Ge2SnO4 (Pbam)
functional: GGA-PBEsol
unit-cell volume: 202.2 Å³
number of atoms in the cell: 14